r2SCAN meta-GGA predicts that Co₂NiGa₂ (Cmcm, No. 63) has an elastic stiffness C11 of 226 GPa, an elastic stiffness C12 of 154 GPa, an elastic stiffness C13 of 161 GPa, an elastic stiffness C22 of 295 GPa, an elastic stiffness C23 of 71.4 GPa and an elastic stiffness C33 of 306 GPa. r2SCAN meta-GGA gives NbRu₅Ga₄ (P4/mmm, No. 123) an elastic stiffness C11 of 364 GPa, an elastic stiffness C12 of 162 GPa, an elastic stiffness C13 of 160 GPa, an elastic stiffness C33 of 368 GPa, an elastic stiffness C44 of 102 GPa and an elastic stiffness C66 of 119 GPa. r2SCAN+rVV10 predicts that GaSe₂ (Pm, No. 6) has an elastic stiffness C11 of 36.9 GPa, an elastic stiffness C12 of 4.3 GPa, an elastic stiffness C13 of 5.5 GPa, an elastic stiffness C22 of 116 GPa, an elastic stiffness C23 of 6.1 GPa and an elastic stiffness C33 of 62.8 GPa. r2SCAN meta-GGA predicts that Ta₂NbAl (P4/mmm, No. 123) has an elastic stiffness C11 of 265 GPa, an elastic stiffness C12 of 136 GPa, an elastic stiffness C13 of 148 GPa, an elastic stiffness C33 of 235 GPa, an elastic stiffness C44 of 131 GPa and an elastic stiffness C66 of 46.7 GPa. r2SCAN+rVV10 predicts that C₂₀H₂₀Br₄I₂N₄ (P-1, No. 2) has an elastic stiffness C11 of 16.5 GPa, an elastic stiffness C12 of 9.2 GPa, an elastic stiffness C13 of 8.6 GPa, an elastic stiffness C22 of 34.1 GPa, an elastic stiffness C23 of 12.9 GPa and an elastic stiffness C33 of 18.4 GPa. r2SCAN+rVV10 gives defect chalcopyrite CdIn2Te4 (I-4) an elastic stiffness C16 of 0.2 GPa. r2SCAN meta-GGA gives Cd₂UO₅ (C2/c, No. 15) an elastic stiffness C44 of 24.6 GPa, an elastic stiffness C55 of 34.4 GPa, an elastic stiffness C66 of 26.0 GPa, an elastic stiffness C15 of 11.6 GPa, an elastic stiffness C25 of 2.9 GPa and an elastic stiffness C35 of -15.3 GPa. r2SCAN meta-GGA gives Ca₄Ag₃In (R-3m, No. 166) an elastic stiffness C11 of 72.4 GPa, an elastic stiffness C12 of 26.0 GPa, an elastic stiffness C13 of 21.3 GPa, an elastic stiffness C33 of 81.3 GPa, an elastic stiffness C44 of 18.7 GPa and an elastic stiffness C14 of -4.3 GPa. r2SCAN meta-GGA gives ScZrN2 (P4/mmm) an elastic stiffness C11 of 473 GPa, an elastic stiffness C12 of 137 GPa, an elastic stiffness C13 of 112 GPa, an elastic stiffness C33 of 509 GPa, an elastic stiffness C44 of 171 GPa and an elastic stiffness C66 of 194 GPa. r2SCAN+rVV10 predicts that C₃H₃NOS₂ (P2₁/c, No. 14) has an elastic stiffness C44 of 9.3 GPa, an elastic stiffness C55 of 8.9 GPa, an elastic stiffness C66 of 14.1 GPa, an elastic stiffness C15 of 7.2 GPa, an elastic stiffness C25 of 1.4 GPa and an elastic stiffness C35 of -0.4 GPa. r2SCAN meta-GGA predicts that ScZr3Mn8 (Cm) has an elastic stiffness C46 of -6.0 GPa. r2SCAN meta-GGA predicts that YNiGa₂ (Cmcm, No. 63) has an elastic stiffness C44 of 57.8 GPa, an elastic stiffness C55 of 98.7 GPa and an elastic stiffness C66 of 45.5 GPa. r2SCAN+rVV10 predicts that Ba2YTe3 (C2/m) has an elastic stiffness C44 of 36.5 GPa, an elastic stiffness C55 of 36.4 GPa, an elastic stiffness C66 of 25.2 GPa, an elastic stiffness C15 of -15.8 GPa, an elastic stiffness C25 of 16.5 GPa and an elastic stiffness C35 of 0.4 GPa. r2SCAN meta-GGA gives Ca₅PtAu₄ (P4/mmm, No. 123) an elastic stiffness C11 of 92.3 GPa, an elastic stiffness C12 of 41.4 GPa, an elastic stiffness C13 of 45.3 GPa, an elastic stiffness C33 of 83.8 GPa, an elastic stiffness C44 of 27.6 GPa and an elastic stiffness C66 of 26.7 GPa. r2SCAN+U gives YMoO₄ (C2/c, No. 15) an elastic stiffness C44 of 65.3 GPa, an elastic stiffness C55 of 87.5 GPa, an elastic stiffness C66 of 68.9 GPa, an elastic stiffness C15 of 2.2 GPa, an elastic stiffness C25 of -5.6 GPa and an elastic stiffness C35 of -17.1 GPa. r2SCAN meta-GGA gives Pd₂TaAl (P4/mmm, No. 123) an elastic stiffness C11 of 286 GPa, an elastic stiffness C12 of 138 GPa, an elastic stiffness C13 of 171 GPa, an elastic stiffness C33 of 259 GPa, an elastic stiffness C44 of 119 GPa and an elastic stiffness C66 of 63.0 GPa. r2SCAN meta-GGA predicts that Ta₃W (Cmmm, No. 65) has an elastic stiffness C11 of 316 GPa, an elastic stiffness C12 of 173 GPa, an elastic stiffness C13 of 195 GPa, an elastic stiffness C22 of 306 GPa, an elastic stiffness C23 of 176 GPa and an elastic stiffness C33 of 313 GPa. r2SCAN meta-GGA gives BaAu5 (P6/mmm) an elastic stiffness C11 of 101 GPa, an elastic stiffness C12 of 77.1 GPa, an elastic stiffness C13 of 87.0 GPa, an elastic stiffness C33 of 158 GPa and an elastic stiffness C44 of 20.4 GPa. r2SCAN meta-GGA gives Zr₃Ge (P4₂/n, No. 86) an elastic stiffness C16 of -1.1 GPa. r2SCAN+rVV10 predicts that Ca₂CoIr (R3m, No. 160) has an elastic stiffness C11 of 123 GPa, an elastic stiffness C12 of 51.9 GPa, an elastic stiffness C13 of 13.9 GPa, an elastic stiffness C33 of 38.4 GPa, an elastic stiffness C44 of 7.6 GPa and an elastic stiffness C14 of 3.0 GPa. r2SCAN meta-GGA gives Ca3Ni4Sn2 (C2/m) an elastic stiffness C46 of 9.0 GPa. r2SCAN meta-GGA gives Ti₂PtC (R-3m, No. 166) an elastic stiffness C11 of 360 GPa, an elastic stiffness C12 of 131 GPa, an elastic stiffness C13 of 121 GPa, an elastic stiffness C33 of 431 GPa, an elastic stiffness C44 of 74.0 GPa and an elastic stiffness C14 of 40.9 GPa. r2SCAN meta-GGA gives Sc₃Ni₈Rh (R3m, No. 160) an elastic stiffness C11 of 282 GPa, an elastic stiffness C12 of 117 GPa, an elastic stiffness C13 of 104 GPa, an elastic stiffness C33 of 286 GPa, an elastic stiffness C44 of 73.4 GPa and an elastic stiffness C14 of -10.7 GPa. r2SCAN+rVV10 predicts that Sr₆PdN (C2/m, No. 12) has an elastic stiffness C44 of 9.9 GPa, an elastic stiffness C55 of 15.4 GPa, an elastic stiffness C66 of 9.2 GPa, an elastic stiffness C15 of 0.9 GPa, an elastic stiffness C25 of 0.0 GPa and an elastic stiffness C35 of 0.8 GPa. r2SCAN meta-GGA gives Y₂CoPt (Pmc2₁, No. 26) an elastic stiffness C11 of 119 GPa, an elastic stiffness C12 of 71.2 GPa, an elastic stiffness C13 of 71.7 GPa, an elastic stiffness C22 of 111 GPa, an elastic stiffness C23 of 60.4 GPa and an elastic stiffness C33 of 116 GPa. r2SCAN meta-GGA gives Sc₄Pt₃Ag (R-3m, No. 166) an elastic stiffness C11 of 194 GPa, an elastic stiffness C12 of 106 GPa, an elastic stiffness C13 of 101 GPa, an elastic stiffness C33 of 198 GPa, an elastic stiffness C44 of 26.4 GPa and an elastic stiffness C14 of -6.1 GPa. r2SCAN+rVV10 gives Ba₆P₃N (R-3, No. 148) an elastic stiffness C15 of 3.9 GPa. r2SCAN meta-GGA predicts that Sc₂Fe₆Ge₃ (P-62m, No. 189) has an elastic stiffness C11 of 145 GPa, an elastic stiffness C12 of 96.1 GPa, an elastic stiffness C13 of 79.8 GPa, an elastic stiffness C33 of 208 GPa and an elastic stiffness C44 of 67.3 GPa. r2SCAN+rVV10 predicts that GePO3F (P21/c) has an elastic stiffness C46 of 1.8 GPa. r2SCAN+U gives La3FeO6 (Cmc21) an elastic stiffness C11 of 190 GPa, an elastic stiffness C12 of 75.1 GPa, an elastic stiffness C13 of 87.6 GPa, an elastic stiffness C22 of 190 GPa, an elastic stiffness C23 of 88.9 GPa and an elastic stiffness C33 of 232 GPa. r2SCAN meta-GGA predicts that ScZrIr₂Ga₄ (Amm2, No. 38) has an elastic stiffness C44 of 30.0 GPa, an elastic stiffness C55 of 67.8 GPa and an elastic stiffness C66 of 90.9 GPa. r2SCAN meta-GGA predicts that RhSi₄ (P3₁21, No. 152) has an elastic stiffness C11 of 217 GPa, an elastic stiffness C12 of 102 GPa, an elastic stiffness C13 of 84.6 GPa, an elastic stiffness C33 of 283 GPa, an elastic stiffness C44 of 69.9 GPa and an elastic stiffness C14 of 6.7 GPa.